According to PET-OMat-S (machine-learned potential), PtPd<sub>2</sub>V<sub>3</sub> in P4/mmm has a unit cell volume (6 atoms) of 85.28 Å³. According to DFT (r2SCAN), InTiSrSi<sub>2</sub> in P2<sub>1</sub>/m has a conventional cell volume (Z = 8) of 880.8 Å³ and a volume per atom of 22.02 Å³. According to DFT (r2SCAN), beta-RuNb has a volume of the conventional unit cell of 31.56 Å³ and a number of formula units Z of 1. According to r²SCAN+D3(BJ), orthorhombic SiP2 in Pbam has a unit cell volume of 486.6 Å³, a number of formula units Z of 8 and a volume per atom of 20.28 Å³. According to DFT (PBEsol), TiAl in P4/nmm has a unit-cell volume of 64.71 Å³, a number of atoms in the cell of 4 and a volume per atom of 16.18 Å³. At the PET-OMat-S (machine-learned potential) level, NiPtCo<sub>2</sub>Fe<sub>2</sub> in Amm2 shows a unit cell volume of 144.6 Å³ and a number of atoms in the cell of 12. According to SevenNet-0 (machine-learned potential), ZrBaO<sub>3</sub> in I4/mcm has a cell volume V of 308.0 Å³ and a number of formula units Z of 4. At the GFN1-xTB (tight binding) level, Mo<sub>3</sub>NbS<sub>6</sub>Se<sub>2</sub> in Pm shows a unit cell volume of 211.8 Å³, a number of formula units Z of 1 and a volume per atom of 17.65 Å³. At the MACE-MPA-0 (machine-learned potential) level, Ga<sub>5</sub>P<sub>3</sub>Se<sub>3</sub> in Pmm2 shows a unit-cell volume of 254.1 Å³ and a number of formula units Z of 1. At the r²SCAN+U level, Ti<sub>4</sub>FeBi<sub>6</sub>O<sub>18</sub> in Fmm2 shows a volume of the conventional unit cell (Z = 4) of 1547 Å³. According to DFT (r2SCAN), HfCu<sub>2</sub>MgTe<sub>4</sub> in I-42m has a unit cell volume of 477.3 Å³ and a number of atoms in the cell of 16. At the PET-OMat-S (machine-learned potential) level, Ag4AlIn3Se8 in C2 shows a cell volume of 896.8 Å³, a number of formula units Z of 2 and a volume per atom of 28.02 Å³. At the PET-OMAD-S (machine-learned potential) level, ScN in P-6m2 shows a unit cell volume (Z = 1) of 22.87 Å³ and a volume per atom of 11.43 Å³. At the DFT (r2SCAN) level, SnThS in I4/mmm shows a unit cell volume of 298.9 Å³, a number of atoms in the cell of 12 and a volume per atom of 24.91 Å³. According to GFN1-xTB (tight binding), GeSi<sub>4</sub> in Imma has a volume of the unit cell of 448.6 Å³ and a number of formula units Z of 4. According to DFT (PBEsol), Al<sub>2</sub>Ni in I4/mmm has a volume of the unit cell of 78.85 Å³ and a number of atoms in the cell of 6.